Calculated properties

Crystal	Space group	Case	Method	Remark	Electronic heat capacity coefficient γ [mJ/(mol K²)]	experiment
tetragonal intermetallic TiZr₂	I4/mmm	-	PBEsol+DMFT	-	11.271	-
Zr2FeIr2CoGa2	P-4m2	-	PBEsol+DMFT	-	23.488	-
Nb2Si3C5	I-4m2	-2.4% biaxial strain in the (001) plane	PBEsol+DMFT	-	6.43	-
hexagonal V₂CrB₆ (vanadium chromium boride)	P6/mmm	(101̄0) face, 4.4 Å film	PBEsol+DMFT	-	7.245	-
Pt5Ni4Co	P4/mmm	+1.8% shear strain between [110] and [001]	PBEsol+DMFT	-	82.92	-
orthorhombic intermetallic TaPd₂	Cmcm	+0.8% biaxial strain in the (001) plane	PBEsol+DMFT	-	4.476	-
tetragonal intermetallic TaCo₃	I4/mmm	(100) face, 5.4 Å film	PBEsol+DMFT	-	47.92	-
monoclinic PtVMoS₆ (platinum vanadium molybdenum sulfide)	Cm	at 2 GPa	PBEsol+DMFT	-	7.947	-
ThCr2Si2-type Co₂LaP₂	-	at 4 GPa	PBEsol+DMFT	-	25.980	Co2LaP2 (I4/mmm) at ambient pressure: Sommerfeld coefficient = 19 mJ/(mol K²) (single crystal, C/T vs T^2 plot)
CsFe2SbP	Cmcm	-	PBEsol+DMFT	-	33.045	-
trigonal LiSmPd₂P₂ (lithium samarium palladium phosphide)	P3̄m1	-1.2% uniaxial strain along [1-100]	PBEsol+DMFT	-	6.492	-
orthorhombic YLuCo₂C₂ (yttrium lutetium cobalt carbide)	Fmmm	-	PBEsol+DMFT	-	37.344	-
tetragonal intermetallic Co₂Pt₂CuAl	P4mm	-	PBEsol+DMFT	-	84.42	-
tetragonal intermetallic CoNi	P4/nmm	-	PBEsol+DMFT	-	38.82	-
Co7Ni5	Pmm2	-	PBEsol+DMFT	-	201.7	-
rhombohedral MgNi₄Sb₂ (magnesium nickel antimonide)	R3̄m	-	PBEsol+DMFT	-	14.665	-
orthorhombic CaTi₂O₄ (calcium titanium oxide)	Cmcm	-0.5% biaxial strain in the (001) plane	PBEsol+DMFT	-	10.465	-
hexagonal ZrCo₆P₄ (zirconium cobalt phosphide)	P6̄m2	-1.2% biaxial strain in the (10-10) plane	PBEsol+DMFT	-	23.95	-
trigonal ZnCuOS	P3m1	(112̄0) face, 5.0 Å film	PBEsol+DMFT	doubtful: the k-mesh, or the interpolation on it, may be too coarse	4.400	-
tetragonal NbAgGe₂ (niobium silver germanide)	P4/nmm	-	PBEsol+DMFT	-	3.888	-
MnIr5	Cmmm	(010) surface, 17.0 Å film	PBEsol+DMFT	-	33.042	-
tetragonal intermetallic TiCo₂Pt	P4/mmm	-2.25% biaxial strain in the (001) plane	PBEsol+DMFT	-	17.556	-
CoCu7	P2/m	-	PBEsol+DMFT	-	29.432	-
tetragonal VCo₆Ge (vanadium cobalt germanide)	P4/mmm	-	PBEsol+DMFT	-	56.368	-
tetragonal intermetallic Sc₆Ru₄FeCo	P4/mmm	1 + 1 superlattice	PBEsol+DMFT	-	55.72	-
L12 SnPd₃	Pm3̄m	-	PBEsol+DMFT	-	1.560	-
monoclinic VZrS₃Se	Pm	-1.5% uniaxial strain along [010]	PBEsol+DMFT	-	22.224	-
cubic intermetallic ScNbZn₄	F4̄3m	-	PBEsol+DMFT	-	34.218	-
tetragonal intermetallic CuPtNiAl₃	P4mm	-	PBEsol+DMFT	-	4.266	-
NiGe2	C2/m	-	PBEsol+DMFT	-	2.490	-
tetragonal intermetallic WCoPt₂	P4/mmm	-	PBEsol+DMFT	not the ground state	18.252	-
Sr2Fe2BiPN	Cm	-	PBEsol+DMFT	-	21.063	-